Computed values

## YZrNbN₃ (P2₁/m)
r2SCAN results
N_4d(EF) of Y in states/(eV·Y atom): 0.14
N_4d(EF) of Zr in states/(eV·Zr atom): 0.34
N_4d(EF) of Nb in states/(eV·Nb atom): 0.84
N_2p(EF) of N in states/(eV·N atom): 0.13

## potassium manganese chloride (KMnCl₃) (Pnma)
r²SCAN+U results
mean atomic volume: 24.9 Å^3/atom

## Y₂Os₅P₂ (P4/mmm)
r2SCAN results
density: 13.59 g/cm3
E_hull (compound itself excluded from the hull): 536 meV per atom
E_coh: 6.48 eV/atom
density of states at the Fermi level: 0.79 per eV per atom

## K₂HfTeSe₂ (Cmcm)
r²SCAN+rVV10 shifted to the HSE06 gap results
static index of refraction (electronic only): 2.34
ε∞: 5.45
589 nm refractive index: 2.68
Δn(λ → ∞): 0.222
589 nm birefringence: 0.580
energy at which direct absorption first reaches 1 per micrometre: 2.21 eV

## In2AlN3 (Cmc21)
r²SCAN shifted to the HSE06 gap results
refractive index na at 589 nm: 2.67
real part of the refractive index for E ∥ b at 589 nm: 2.67
refractive index at 589 nm for light polarized along c: 2.66

## CoSbTe₃ (Pnma)
HSE06 results
computed band gap Eg: 0.23 eV

## CaBi4S7 (Cm)
r²SCAN+rVV10 results
E(VB) − E(VB−1): 0.46 eV

## gadolinium oxytelluride (Gd₂O₂Te) (I4/mmm)
HSE06 results
computed minimum direct band gap: 2.33 eV

## CaZn(SO₄)₂ (C2/m)
r2SCAN results
bulk modulus B0: 65 GPa

## hydrochlorothiazide form I (C₇H₈ClN₃O₄S₂)
r²SCAN+rVV10 shifted to the HSE06 gap results
real part of the refractive index for E ∥ b at 589 nm: 1.60
index of refraction at 4° to the a-axis for a wavelength of 589 nm: 1.78
n (λ = 589 nm, E nearly ⊥ ab): 1.97

## CdIn₄P₄Se (R3m), vacancy on the phosphorus sublattice, crystallographic site 3a located at 0, 0, 0.05
r²SCAN+rVV10 with HSE06 band edges results
remark: further charges may be stable
full width at half maximum of the emission band at 300 K for electron capture at charge +3: 0.36 eV

## SmBiAl₂Mo₂O₁₂ (P2₁)
r2SCAN results
mean atomic volume: 11.4 Å^3/atom

## SrNi6Al12 (R-3m)
r2SCAN results
absolute value of the nuclear quadrupole coupling constant of nickel: 3.75 MHz
highest pure quadrupole resonance frequency of nickel: 2.03 MHz

## ordered InSb₀.₇₅P₀.₂₅ (Pmm2)
r²SCAN+rVV10, with independent particles results
film extinction coefficient at 193 nm: 2.17
real part of the film's complex refractive index at 193 nm: 0.87

## Ca5In2Ga2 (Cmce)
r2SCAN results
L* (CIELAB colour): 80
CIE 1976 a* coordinate: -2
b* (CIELAB color): -2
CIELAB chroma: 3

## interface of InGaAs (In content 93.75%) with AlSb, strained to GaSb (001)
HSE06+SOC results
CBO (AlSb − In₀.₉₃₇₅Ga₀.₀₆₂₅As): 1.399 eV
VBO (In₀.₉₃₇₅Ga₀.₀₆₂₅As − AlSb): -0.184 eV
computed energy gap of In₀.₉₃₇₅Ga₀.₀₆₂₅As: 0.241 eV
computed energy gap of AlSb: 1.456 eV